Simulation summary

## IrNi4 [Immm, no. 71]
PBEsol+DMFT results
Sommerfeld coefficient: 34.195 mJ/(mol K²)

## NbTe4 (niobium tetratelluride) [P4/mcc, no. 124], under biaxial strain of +1.5% in the (100) plane
PBEsol+DMFT results
Sommerfeld coefficient: 3.325 mJ/(mol K²)